Fe2GeO5(001) slab (No. 63), 9.4 Å film
functional: r²SCAN
DOS near EF (about ±0.2 eV): 0.201 states/eV per atom
spin polarisation of the electronic states near the Fermi level: -80.53 %
largest local spin magnetic moment μ_spin: 3.957 μB